Compound, Method, Remark, Result
F-43m InP(110) on Fm-3m PbSe(110), r2SCAN+rVV10 with HSE06 band edges, -, E_v(film) - E_v(substrate) -0.374 eV
chalcopyrite CuInTe₂(110) grown on cubic BP(110), r2SCAN+rVV10 with HSE06 band edges, -, E_v(film) - E_v(substrate) 0.32 eV; E_c(film) - E_c(substrate) -0.79 eV
cubic GaN(100) grown on cubic RuTe₂(100), r2SCAN+rVV10 with HSE06 band edges, -, E_v(film) - E_v(substrate) -1.43 eV; E_c(film) - E_c(substrate) 0.870 eV
TiO₂(101) [I4₁/amd] grown on SiO₂(110) [I4̄2d], r2SCAN+rVV10 with HSE06 band edges, -, E_v(film) - E_v(substrate) 0.885 eV; E_c(film) - E_c(substrate) -3.35 eV
"cubic HfPdSn(110) grown on zircon-type ZrSiO₄(100), fit 3", r2SCAN+rVV10 with HSE06 band edges, -, E_v(film) - E_v(substrate) 4.59 eV; E_c(film) - E_c(substrate) -1.32 eV
rhombohedral RbSmO₂(101̄4) grown on orthorhombic CaSnO₃(100), r2SCAN+rVV10 with HSE06 band edges, 4f levels left out, E_v(film) - E_v(substrate) 0.78 eV; E_c(film) - E_c(substrate) 1.45 eV
orthorhombic SrV₂O₆(100) grown on cubic BaF₂(111), r2SCAN+rVV10 with HSE06 band edges, -, E_v(film) - E_v(substrate) -0.541 eV; E_c(film) - E_c(substrate) -5.17 eV
rhombohedral RbLuS₂(0001) grown on ε-GaSe(0001), r2SCAN+rVV10 with HSE06 band edges, -, E_v(film) - E_v(substrate) 1.15 eV; E_c(film) - E_c(substrate) 2.61 eV
cubic ZnSe(110) grown on cubic CrN(100), r2SCAN+rVV10 with HSE06 band edges, -, E_v(film) - E_v(substrate) -0.24 eV; E_c(film) - E_c(substrate) 0.48 eV
spinel Ag₂MoO₄(111) grown on hexagonal InGaO₃(0001), r2SCAN+rVV10 with HSE06 band edges, -, E_v(film) - E_v(substrate) 1.76 eV; E_c(film) - E_c(substrate) 1.96 eV
rhombohedral RbNdSe₂(0001) grown on hexagonal MoSe₂(0001), r2SCAN+rVV10 with HSE06 band edges, 4f levels left out, E_v(film) - E_v(substrate) 1.08 eV; E_c(film) - E_c(substrate) 2.18 eV
"cubic GaAs(110) grown on tetragonal AlInAs₂(112) [zincblende (110)], fit 2", r2SCAN+rVV10 with HSE06 band edges, not checked against measurements, E_v(film) - E_v(substrate) 0.19 eV; E_c(film) - E_c(substrate) 0.10 eV
R-3m CuRhO2(01-12) on I-4 ZnAl2Te4(100), r2SCAN+rVV10 with HSE06 band edges, -, E_v(film) - E_v(substrate) -0.448 eV; E_c(film) - E_c(substrate) -0.353 eV
P4/nmm AgLaOS(001) on P-4m2 Si3Ge(110) [diamond structure (100)], r2SCAN+rVV10 with HSE06 band edges, -, E_v(film) - E_v(substrate) -0.93 eV; E_c(film) - E_c(substrate) 0.64 eV
hexagonal BN(0001) grown on rhombohedral AgInO₂(011̄2), r2SCAN+rVV10 with HSE06 band edges, -, E_v(film) - E_v(substrate) -0.14 eV; E_c(film) - E_c(substrate) 3.76 eV
I-42d AgGaS2(103) on I-42d AgAlSe2(103), r2SCAN+rVV10, not checked against measurements, E_v(film) - E_v(substrate) -0.08 eV; E_c(film) - E_c(substrate) -0.27 eV